At the r2SCAN meta-GGA level, TiSr2O3 [Immm] shows a volume of the conventional unit cell of 183.4 Å³ and a number of formula units Z of 2.